First-principles data

At the r2SCAN+rVV10 level, MgBi in C2/m shows an unscreened Drude plasma frequency ħω_p of 6.47 eV, a lowest bare plasma energy over all polarisations of 2.26 eV, a lowest bulk plasmon energy of 14.44 eV, a Q$_{LSP}$ (−ε′/ε″) at 633 nm of 0.16 and a solar absorptance at zero transmittance of 40 %.

At the r2SCAN+rVV10 with HSE06 band edges level, a trigonal SnSe$_2$(0001)/tetragonal ScVO$_4$(101) junction shows a valence band discontinuity ΔE$_v$ (positive if higher in SnSe$_2$) of 0.668 eV and a conduction band discontinuity ΔE$_c$ (positive if higher in SnSe$_2$) of -2.20 eV.

At the r2SCAN with HSE06 band edges level, the Al_Si defect in benitoite-type BaSnSi₃O₉ (in the growth limit that most favours this defect) (remark: further charges may be stable) shows an E$_f$(q = 0, E$_F$ = E$_{VBM}$) of 1.73 eV and an E$_f$(q = -1, E$_F$ = E$_{VBM}$) of 3.67 eV.

At the r2SCAN level, MgPt(BO$_3$)$_2$ in #148 (at 600 K) shows a frequency at 50% cumulative lattice thermal conductivity for 100 nm grains of 112 cm-1 and a frequency at 90% cumulative lattice thermal conductivity for 100 nm grains of 285 cm-1.

According to HSE06, thiospinel ZnCo$_2$S$_4$ (temperature: 300) has a HSE06 lattice thermal conductivity κ$_{lat}$ in the c direction at 300 K from the phonon Boltzmann equation of 30.76 W/mK.

According to r2SCAN, Ba$_2$Ca$_4$Ni in #139 has a site-projected magnetic moment of Ba of 0.05 Bohr magnetons and a site-projected magnetic moment of Ni of 0.11 Bohr magnetons.

At the HSE06 + SOC level, the Al$_{0.5}$Ga$_{0.5}$N/In$_{0.0625}$Al$_{0.9375}$N interface grown on AlN(0001) (remark: this method failed a lab check: barrier for holes) shows a valence band discontinuity ΔE$_v$ (positive if higher in Al$_{0.5}$Ga$_{0.5}$N) of 0.257 eV.

According to HSE06, KTlBiF6 in Pmmm has a calculated minimum direct energy gap of 3.22 eV and a calculated SOC-corrected band gap of 2.70 eV.